Simulation summary

tetragonal Sc3PdGa2 (P4/mmm, no. 123)
functional: DFT (PBEsol)
unit cell volume (6 atoms): 107.5 Å³
volume per atom: 17.91 Å³

W2CrMoO12 (P4)
functional: DFT (PBEsol)
unit cell volume: 208.2 Å³
number of formula units Z: 1

orthorhombic BaZnOSe (Cmcm, no. 63)
functional: HSE06 hybrid DFT
unit cell volume: 336.0 Å³
number of formula units Z: 4
volume per atom: 21.00 Å³

lonsdaleite Ge
functional: GFN1-xTB (tight binding)
unit cell volume: 97.38 Å³
number of atoms in the cell: 4

CaCu5-type NdPt5
functional: DFT (PBE)
unit cell volume (6 atoms): 112.5 Å³

monoclinic K4Sc5S10 (C2/m, no. 12)
functional: r2SCAN meta-GGA
unit cell volume: 910.5 Å³
number of formula units Z: 2

hexagonal Sr2Cu2PAs (P-6m2, no. 187)
functional: r2SCAN meta-GGA
unit cell volume: 129.1 Å³
number of formula units Z: 1

monoclinic YScMo2C3 (Cm, no. 8)
functional: r2SCAN meta-GGA
unit cell volume: 196.1 Å³
number of atoms in the cell: 14

trigonal NiPd9Sn2 (P-3m1, no. 164)
functional: r2SCAN meta-GGA
unit cell volume: 185.3 Å³
number of atoms in the cell: 12
volume per atom: 15.44 Å³

K3TlBi2S6 (C2/m)
functional: r²SCAN+rVV10
unit cell volume (Z = 2): 631.0 Å³

monoclinic HgMoO4 (C2/c, no. 15)
functional: r²SCAN+rVV10
unit cell volume (Z = 4): 321.8 Å³

Hf20VAg3Sn12 (P-31m)
functional: r2SCAN meta-GGA
unit cell volume (Z = 1): 750.2 Å³

rhombohedral BaMgAu2 (R-3m, no. 166)
functional: DFT (PBEsol)
unit cell volume (hexagonal axes, Z = 3): 312.3 Å³
volume per atom: 26.02 Å³

orthorhombic GaBiO4 (Cmmm, no. 65)
functional: r2SCAN meta-GGA
unit cell volume (12 atoms): 141.9 Å³

tetragonal ordered Cd0.2Hg0.8Se (I-4m2, no. 119)
functional: SevenNet-0+D3(BJ) (machine-learned potential)
unit cell volume (20 atoms): 588.9 Å³
volume per atom: 29.44 Å³

triclinic Sr16Ca7AlVW7O48 (P1, no. 1)
functional: r²SCANh
unit cell volume: 1083 Å³
number of formula units Z: 1
volume per atom: 13.54 Å³

Ru3RhAl4 (Cmmm)
functional: r2SCAN meta-GGA
unit cell volume: 211.8 Å³
number of formula units Z: 2

PtCu2Al (R3m)
functional: EAM (force field)
unit cell volume (hexagonal axes, 24 atoms): 307.6 Å³

tetragonal HfAu2 (I4/mmm, no. 139)
functional: BEEF-vdW
unit cell volume: 114.2 Å³
number of atoms in the cell: 6

cubic NpPt2 (Fd-3m, no. 227)
functional: PET-OMat-S (machine-learned potential)
unit cell volume (24 atoms): 455.1 Å³

Na2ZrS3 (C2/m)
functional: r²SCAN+rVV10
unit cell volume (Z = 4): 496.6 Å³

orthorhombic CuGe2P3 (Imm2, no. 44)
functional: r²SCAN+rVV10
unit cell volume (12 atoms): 227.5 Å³

rhombohedral Li6AuSn (R-3m, no. 166)
functional: r2SCAN meta-GGA
unit cell volume (hexagonal axes): 399.4 Å³
number of atoms in the cell: 24

Hg5S2SeTe2 (C2/m)
functional: MACE-MPA-0 (machine-learned potential)
unit cell volume: 520.2 Å³
number of atoms in the cell: 20

cubic Re3Si (Fm-3m, no. 225)
functional: HSE06 hybrid DFT
unit cell volume (16 atoms): 222.2 Å³

trigonal Co2Al3 (P-3m1, no. 164)
functional: PET-OMat-S (machine-learned potential)
unit cell volume: 68.32 Å³
number of formula units Z: 1

tetragonal C5H12S4 (I-4, no. 82)
functional: r²SCAN+rVV10
unit cell volume (42 atoms): 474.0 Å³

orthorhombic Cu2CdSnTe2S2 (Fmm2, no. 42)
functional: DFT (PBEsol)
unit cell volume: 793.2 Å³
number of atoms in the cell: 32

pyrochlore NaTaO3
functional: r2SCAN meta-GGA
unit cell volume: 1126 Å³
number of atoms in the cell: 80

hexagonal ZrCuSn (P63/mmc, no. 194)
functional: DFT (PBEsol)
unit cell volume: 108.9 Å³
number of atoms in the cell: 6

monoclinic NaLiInSbS4 (P2/m, no. 10)
functional: r2SCAN meta-GGA
unit cell volume: 165.2 Å³
number of formula units Z: 1

rhombohedral Cd5HgSSe5 (R3, no. 146)
functional: Stillinger-Weber (force field)
unit cell volume (hexagonal axes): 981.4 Å³
number of atoms in the cell: 36
volume per atom: 27.26 Å³